Computed values

MS-PBEl run on Al3 Co1 Cu1 Hf3 Rh1 (P-6, no. 174), neutral V_Hf center, supercell size: 27 atoms finished: DOS within ~0.4 eV of E_F = 0.520 states/eV per atom